DFT results

With DFT (PBE), we obtain for double perovskite NaLa2IrO6 a unit-cell volume (20 atoms) of 274.4 Å³ and a volume per atom of 13.72 Å³. With PET-MAD-S 1.6 (machine-learned potential), we obtain for CdIrAl2 [Cmcm, no. 63] a unit-cell volume of 275.3 Å³, a number of formula units Z of 4 and a volume per atom of 17.20 Å³. With r2SCAN+U, we obtain for CaCu3Ga2Ta2O12 [Pn-3, no. 201] a cell volume of 415.6 Å³ and a number of formula units Z of 2. With DFT (PBEsol), we obtain for w-indium nitride a cell volume V of 61.97 Å³ and a number of formula units Z of 2. Calculations on Ga3AlSb4 [Pm, no. 6] with PBE+D3(BJ) yield a cell volume V of 234.9 Å³ and a number of formula units Z of 1. Calculations on carbon dioxide-I with r2SCAN+rVV10 yield a volume of the unit cell of 157.7 Å³ and a number of atoms in the cell of 12. With DFT (PBEsol), we obtain for ordered Ta0.5Nb1.5O5 [Pm, no. 6] a unit cell volume (14 atoms) of 194.1 Å³. With r2SCAN meta-GGA, we obtain for LuMg2Cr3S8 [R-3m, no. 166] a conventional cell volume (hexagonal axes, 42 atoms) of 837.9 Å³ and a volume per atom of 19.95 Å³.